Simulation summary

Mg2AlTi3S8 [R-3m, no. 166] by r2SCAN meta-GGA -> shear elastic modulus 28.8 GPa, modulus of elasticity 77.3 GPa, Poisson's ratio 0.34, density ρ 2.86 g/cm3, bulk modulus of elasticity 80.5 GPa, AU 1.0